DFT results

When BN (P-6m2, hexagonal) is calculated with vdW-DF-C09, the volume of the conventional unit cell (4 atoms) is 33.73 Å³.
We ran DFT-HSE06 on Li2SnGeS4 (I-42m, tetragonal) and found that its volume of the conventional unit cell (16 atoms) is 324.5 Å³.
When Hf2TiNiPd3As4 (Pm, monoclinic) is calculated with DFT-r2SCAN, the volume of the conventional unit cell (11 atoms) is 186.0 Å³.
We ran DFT-PBEsol on BaSrZrTiO6 (F-43m) and found that its volume of the conventional unit cell (40 atoms) is 529.3 Å³ and its volume per atom is 13.23 Å³.
When HfZr3O8 (P1) is calculated with DFT-PBE, the volume of the conventional unit cell is 143.3 Å³, the number of formula units Z is 1 and the volume per atom is 11.94 Å³.
When Na2LaReN4 (I-4) is calculated with DFT-r2SCAN, the volume of the conventional unit cell (16 atoms) is 280.0 Å³.
We ran DFT-r2SCAN on CaVO2H (P4/mmm) (remark: not the ground state; doubtful) and found that its volume of the conventional unit cell (Z = 1) is 50.80 Å³ and its volume per atom is 10.16 Å³.
When YAgSn (P63mc, hexagonal) is calculated with DFT-r2SCAN, the volume of the conventional unit cell (6 atoms) is 142.8 Å³ and the volume per atom is 23.80 Å³.
We ran DFT-PBEsol on Hg2TiSe4 (C2, monoclinic) and found that its volume of the conventional unit cell (14 atoms) is 372.3 Å³.
We ran DFT-r2SCAN on HfVF6 (R-3, rhombohedral) and found that its volume of the conventional unit cell (hexagonal axes, 24 atoms) is 388.6 Å³ and its volume per atom is 16.19 Å³.
When GaAlSb2 (F-43m) is calculated with DFT-PBE, the volume of the conventional unit cell is 1928 Å³, the number of atoms in the cell is 64 and the volume per atom is 30.12 Å³.
We ran DFT-r2SCAN on AgCu2 (P-3m1, trigonal) and found that its volume of the conventional unit cell (Z = 1) is 40.85 Å³ and its volume per atom is 13.62 Å³.